crystal; symmetry; functional; result
AlMg2Sc3; P-3m1, trigonal; DFT (r2SCAN); "Sc 3d partial density of states at the Fermi level per eV per Sc atom 1.35; Al 3p partial density of states at the Fermi level per eV per Al atom 0.24"
Bi5Zn2Ca5; C2/m, monoclinic; r2SCAN+rVV10; "Ca 3d partial density of states at the Fermi level per eV per Ca atom 0.28; Zn 3d partial density of states at the Fermi level per eV per Zn atom 0.005; Bi 6s partial density of states at the Fermi level per eV per Bi atom 0.039; Bi 6p partial density of states at the Fermi level per eV per Bi atom 0.34"
LiTlTeSe3; Cmcm; r2SCAN+rVV10; "Tl 6s partial density of states at the Fermi level per eV per Tl atom 0.018; Tl 6p partial density of states at the Fermi level per eV per Tl atom 0.011; Te 5s partial density of states at the Fermi level per eV per Te atom 0.072; Te 5p partial density of states at the Fermi level per eV per Te atom 0.11; Se 4p partial density of states at the Fermi level per eV per Se atom 0.20"
Ru5TaSc2Si2; P4/mbm, tetragonal; DFT (r2SCAN); "Sc 3d partial density of states at the Fermi level per eV per Sc atom 0.30; Ta 5d partial density of states at the Fermi level per eV per Ta atom 0.23; Ru 4d partial density of states at the Fermi level per eV per Ru atom 0.44; Si 3p partial density of states at the Fermi level per eV per Si atom 0.19"
Bi3Pt2; R-3c, rhombohedral; r2SCAN+rVV10; "Pt 5d partial density of states at the Fermi level per eV per Pt atom 0.27; Bi 6s partial density of states at the Fermi level per eV per Bi atom 0.054; Bi 6p partial density of states at the Fermi level per eV per Bi atom 0.42"
Ba5Sr2Mg; Pmc21; DFT (r2SCAN); "Ba 5d partial density of states at the Fermi level per eV per Ba atom 0.90; Sr 4d partial density of states at the Fermi level per eV per Sr atom 0.69"
Zn2Ba6N; P21/c, monoclinic; DFT (r2SCAN); "Ba 5d partial density of states at the Fermi level per eV per Ba atom 0.42; Zn 3d partial density of states at the Fermi level per eV per Zn atom 0.002; N 2p partial density of states at the Fermi level per eV per N atom 0.061"
Ni2Y3Ge3; Cmcm, orthorhombic; DFT (r2SCAN); "Y 4d partial density of states at the Fermi level per eV per Y atom 0.35; Ni 3d partial density of states at the Fermi level per eV per Ni atom 0.33; Ge 4s partial density of states at the Fermi level per eV per Ge atom 0.012; Ge 4p partial density of states at the Fermi level per eV per Ge atom 0.19"
Zn2NiY8; C2/m, monoclinic; DFT (r2SCAN); "Y 4d partial density of states at the Fermi level per eV per Y atom 0.53; Ni 3d partial density of states at the Fermi level per eV per Ni atom 0.29; Zn 3d partial density of states at the Fermi level per eV per Zn atom 0.009"
Dy4MgRh; F-43m; DFT (r2SCAN); "Dy 5d partial density of states at the Fermi level per eV per Dy atom 1.01; Rh 4d partial density of states at the Fermi level per eV per Rh atom 0.18"
Zn4IrNiLa2; Amm2, orthorhombic; DFT (r2SCAN); "La 5d partial density of states at the Fermi level per eV per La atom 0.67; La 4f partial density of states at the Fermi level per eV per La atom 0.10; Ni 3d partial density of states at the Fermi level per eV per Ni atom 0.33; Ir 5d partial density of states at the Fermi level per eV per Ir atom 0.34; Zn 3d partial density of states at the Fermi level per eV per Zn atom 0.009"
Al3AgBa2Ge4; P-4m2, tetragonal; DFT (r2SCAN); "Ba 5d partial density of states at the Fermi level per eV per Ba atom 0.13; Ag 4d partial density of states at the Fermi level per eV per Ag atom 0.038; Al 3p partial density of states at the Fermi level per eV per Al atom 0.12; Ge 4s partial density of states at the Fermi level per eV per Ge atom 0.030; Ge 4p partial density of states at the Fermi level per eV per Ge atom 0.23"
AlZn2Hf; P4/mmm, tetragonal; DFT (r2SCAN); "Hf 5d partial density of states at the Fermi level per eV per Hf atom 0.70; Zn 3d partial density of states at the Fermi level per eV per Zn atom 0.011; Al 3p partial density of states at the Fermi level per eV per Al atom 0.16"
Mg2LaCa3; Pmc21, orthorhombic; DFT (r2SCAN); "Ca 3d partial density of states at the Fermi level per eV per Ca atom 0.86; La 5d partial density of states at the Fermi level per eV per La atom 1.94; La 4f partial density of states at the Fermi level per eV per La atom 0.13"
InPd2Zr2; P42/mnm, tetragonal; DFT (r2SCAN); "Zr 4d partial density of states at the Fermi level per eV per Zr atom 0.87; Pd 4d partial density of states at the Fermi level per eV per Pd atom 0.14; In 5s partial density of states at the Fermi level per eV per In atom 0.024; In 5p partial density of states at the Fermi level per eV per In atom 0.39"
Nb15MoO41; C2; DFT (r2SCAN); "Nb 4d partial density of states at the Fermi level per eV per Nb atom 0.001; Mo 4d partial density of states at the Fermi level per eV per Mo atom 0.002; O 2p partial density of states at the Fermi level per eV per O atom 0.13"